BaCaFe4O7 in #9; r2SCAN+U; formation energy relative to the convex hull 23 meV per atom; crystal density 4.67 g/cm³